Within r²SCAN + SOC, free carriers (electrons) in RbSc3F10 (rubidium scandium fluoride) [Pmma, #51] is found to have a thermoelectric power at 600 K and a carrier density of 1e+18 cm⁻³ of -775 μV/K, a thermoelectric power at 600 K and a carrier density of 1e+19 cm⁻³ of -576 μV/K, a thermoelectric power at 600 K and a carrier density of 1e+20 cm⁻³ of -380 μV/K and a thermoelectric power at 600 K and a carrier density of 1e+21 cm⁻³ of -192 μV/K.
Within r²SCAN + SOC, free holes in C4H12N12Na2O6 [C2/m, #12] (remark: The holes are so heavy that they may hop rather than move in bands, which the calculation assumes) is found to have a thermoelectric power at 600 K and a carrier density of 1e+18 cm⁻³ of 730 μV/K, a thermoelectric power at 600 K and a carrier density of 1e+19 cm⁻³ of 531 μV/K, a thermoelectric power at 600 K and a carrier density of 1e+20 cm⁻³ of 332 μV/K and a thermoelectric power at 600 K and a carrier density of 1e+21 cm⁻³ of 121 μV/K.
Electrons in NdCdGa [P-62m] was studied in r²SCAN + SOC (remark: The undoped crystal's own electrons and holes change the coefficient by 10 μV/K or more up to 10²¹ per cm³ at 300 K, up to 10²¹ at 600 K and up to 10²¹ at 900 K, and the second set's often at heavier doping and lower temperature too. Those values hang on the overlap, and on giving electrons and holes the same relaxation time. r2SCAN can close a real gap. In the DFT code and without spin-orbit coupling, HSE06 gives these bands no gap), where its thermoelectric power at 600 K and a carrier density of 1e+18 cm⁻³ equals -28 μV/K, its thermoelectric power at 600 K and a carrier density of 1e+19 cm⁻³ equals -29 μV/K, its thermoelectric power at 600 K and a carrier density of 1e+20 cm⁻³ equals -31 μV/K and its thermoelectric power at 600 K and a carrier density of 1e+21 cm⁻³ equals -38 μV/K.
Free carriers (electrons) in La4YN5 (lanthanum yttrium nitride) [I4, #79] was studied in r²SCAN + SOC (remark: The undoped crystal's own electrons and holes change the coefficient by 10 μV/K or more up to 10¹⁸ per cm³ at 600 K and up to 10¹⁹ at 900 K, and the second set's often at heavier doping and lower temperature too. Those values hang on the gap, and on giving electrons and holes the same relaxation time. r2SCAN usually makes a gap too narrow. HSE06 gives these bands a gap of 0.92 eV), where its thermoelectric power at 600 K and a carrier density of 1e+18 cm⁻³ equals -326 μV/K, its thermoelectric power at 600 K and a carrier density of 1e+19 cm⁻³ equals -265 μV/K and its thermoelectric power at 600 K and a carrier density of 1e+20 cm⁻³ equals -105 μV/K.